Simulation summary

crystal	symmetry	method	result
VFe5Al4	P4/mmm	DFT-r2SCAN	bare Drude plasma energy 2.29 eV; smallest principal Drude plasma energy ħω_p 1.90 eV; lowest plasmon excitation energy 18.35 eV; percentage of solar radiation absorbed by an opaque slab 44 %; visible light transmission (VLT) through a 10 nm film 19 %; hyperbolic window width 0.00 eV
Ca3MgCu3	Cmcm	DFT-r2SCAN	bare Drude plasma energy 4.19 eV; smallest principal Drude plasma energy ħω_p 3.03 eV; lowest plasmon excitation energy 10.20 eV; −ε1/ε2 at 633 nm 1.6; percentage of solar radiation absorbed by an opaque slab 24 %; visible light transmission (VLT) through a 10 nm film 48 %
Zr8Mn	I4/mmm	DFT-r2SCAN	bare Drude plasma energy 3.48 eV; smallest principal Drude plasma energy ħω_p 3.39 eV; lowest plasmon excitation energy 16.17 eV; −ε1/ε2 at 633 nm 0.27; percentage of solar radiation absorbed by an opaque slab 36 %; visible light transmission (VLT) through a 10 nm film 24 %
CaNiCu	Cm	DFT-r2SCAN	bare Drude plasma energy 3.99 eV; smallest principal Drude plasma energy ħω_p 2.98 eV; lowest plasmon excitation energy 8.17 eV; −ε1/ε2 at 633 nm 0.39; percentage of solar radiation absorbed by an opaque slab 42 %; visible light transmission (VLT) through a 10 nm film 33 %
Ag4ZnAl2	R-3m	DFT-r2SCAN	bare Drude plasma energy 7.87 eV; smallest principal Drude plasma energy ħω_p 7.37 eV; −ε1/ε2 at 633 nm 1.5; percentage of solar radiation absorbed by an opaque slab 22 %; visible light transmission (VLT) through a 10 nm film 37 %; hyperbolic window width 0.00 eV
MgGaTe3	P21/m	r2SCAN+rVV10	bare Drude plasma energy 3.93 eV; smallest principal Drude plasma energy ħω_p 0.37 eV; lowest plasmon excitation energy 15.26 eV; percentage of solar radiation absorbed by an opaque slab 60 %; hyperbolic window width 1.85 eV
Zr5PdZn4	P4/mmm	DFT-r2SCAN	bare Drude plasma energy 2.52 eV; smallest principal Drude plasma energy ħω_p 1.68 eV; lowest plasmon excitation energy 15.01 eV; percentage of solar radiation absorbed by an opaque slab 43 %; visible light transmission (VLT) through a 10 nm film 21 %; hyperbolic window width 0.00 eV
Sr2PdCu4Si3	P-4m2	DFT-r2SCAN	bare Drude plasma energy 4.74 eV; smallest principal Drude plasma energy ħω_p 2.88 eV; lowest plasmon excitation energy 13.76 eV; −ε1/ε2 at 633 nm 0.49; percentage of solar radiation absorbed by an opaque slab 38 %; visible light transmission (VLT) through a 10 nm film 39 %
CaPd2PtB	P4mm	DFT-r2SCAN	bare Drude plasma energy 4.89 eV; smallest principal Drude plasma energy ħω_p 4.08 eV; lowest plasmon excitation energy 9.02 eV; percentage of solar radiation absorbed by an opaque slab 42 %; visible light transmission (VLT) through a 10 nm film 21 %; hyperbolic window width 0.00 eV
Pd7O8	Pm-3	DFT-r2SCAN	bare Drude plasma energy 2.45 eV; percentage of solar radiation absorbed by an opaque slab 57 %; visible light transmission (VLT) through a 10 nm film 29 %; mean interband ε″ (800–2500 nm) 10
Y2IrB6	Pbam	DFT-r2SCAN	bare Drude plasma energy 2.51 eV; smallest principal Drude plasma energy ħω_p 1.97 eV; lowest plasmon excitation energy 19.95 eV; percentage of solar radiation absorbed by an opaque slab 55 %; visible light transmission (VLT) through a 10 nm film 30 %; hyperbolic window width 0.00 eV
TiPt8Zn2	C2/m	DFT-r2SCAN	bare Drude plasma energy 3.07 eV; smallest principal Drude plasma energy ħω_p 3.00 eV; −ε1/ε2 at 633 nm 0.04; percentage of solar radiation absorbed by an opaque slab 35 %; visible light transmission (VLT) through a 10 nm film 13 %; hyperbolic window width 0.00 eV
TiTaPdAu	P4mm	DFT-r2SCAN	bare Drude plasma energy 4.30 eV; smallest principal Drude plasma energy ħω_p 3.20 eV; lowest plasmon excitation energy 13.19 eV; percentage of solar radiation absorbed by an opaque slab 44 %; visible light transmission (VLT) through a 10 nm film 17 %; hyperbolic window width 0.00 eV
Co4Rh3	I4/mmm	DFT-r2SCAN	bare Drude plasma energy 6.64 eV; smallest principal Drude plasma energy ħω_p 5.40 eV; −ε1/ε2 at 633 nm 0.58; percentage of solar radiation absorbed by an opaque slab 26 %; visible light transmission (VLT) through a 10 nm film 16 %; hyperbolic window width 0.00 eV
Fe5Si	Cmmm	DFT-r2SCAN	bare Drude plasma energy 4.93 eV; smallest principal Drude plasma energy ħω_p 4.44 eV; lowest plasmon excitation energy 18.43 eV; −ε1/ε2 at 633 nm 0.24; percentage of solar radiation absorbed by an opaque slab 38 %; visible light transmission (VLT) through a 10 nm film 25 %
La4RhIrTe2	P2/m	r2SCAN+rVV10	bare Drude plasma energy 3.57 eV; smallest principal Drude plasma energy ħω_p 3.43 eV; lowest plasmon excitation energy 12.17 eV; percentage of solar radiation absorbed by an opaque slab 60 %; visible light transmission (VLT) through a 10 nm film 35 %; hyperbolic window width 0.00 eV